Calculated properties

Crystal; Symmetry; Method; Result
ErRhGe; Pnma, orthorhombic; DFT (r2SCAN); "states at the Fermi level per eV per atom of its element (Er 5d) 0.39; states at the Fermi level per eV per atom of its element (Rh 4d) 0.36; states at the Fermi level per eV per atom of its element (Ge 4s) 0.024; states at the Fermi level per eV per atom of its element (Ge 4p) 0.28"
MnPt5Si; P4/mmm, tetragonal; DFT (r2SCAN); "states at the Fermi level per eV per atom of its element (Mn 3d) 0.25; states at the Fermi level per eV per atom of its element (Pt 5d) 0.55; states at the Fermi level per eV per atom of its element (Si 3p) 0.23"
CsH2Te; Cmcm; r2SCAN+rVV10; "states at the Fermi level per eV per atom of its element (H 1s) 0.006; states at the Fermi level per eV per atom of its element (Te 5s) 0.024; states at the Fermi level per eV per atom of its element (Te 5p) 0.29"
PtCuZn3Sn2; P63/mmc; DFT (r2SCAN); "states at the Fermi level per eV per atom of its element (Pt 5d) 0.18; states at the Fermi level per eV per atom of its element (Cu 3d) 0.068; states at the Fermi level per eV per atom of its element (Zn 3d) 0.006; states at the Fermi level per eV per atom of its element (Sn 5s) 0.085; states at the Fermi level per eV per atom of its element (Sn 5p) 0.31"
Cu3Ta8S24; Pm, monoclinic; DFT (r2SCAN); "states at the Fermi level per eV per atom of its element (Cu 3d) 0.046; states at the Fermi level per eV per atom of its element (Ta 5d) 0.40; states at the Fermi level per eV per atom of its element (S 3p) 0.058"
Ta2Te3S; P-1, triclinic; r2SCAN+rVV10; "states at the Fermi level per eV per atom of its element (Ta 5d) 0.64; states at the Fermi level per eV per atom of its element (Te 5s) 0.011; states at the Fermi level per eV per atom of its element (Te 5p) 0.22; states at the Fermi level per eV per atom of its element (S 3p) 0.13"
Y2Ga2Al3; C2/m, monoclinic; DFT (r2SCAN); "states at the Fermi level per eV per atom of its element (Y 4d) 0.70; states at the Fermi level per eV per atom of its element (Ga 4s) 0.012; states at the Fermi level per eV per atom of its element (Ga 4p) 0.28; states at the Fermi level per eV per atom of its element (Al 3p) 0.18"
Tl8Po3; C2/m, monoclinic; r2SCAN+rVV10; "states at the Fermi level per eV per atom of its element (Tl 6s) 0.034; states at the Fermi level per eV per atom of its element (Tl 6p) 0.22; states at the Fermi level per eV per atom of its element (Po 6p) 0.18"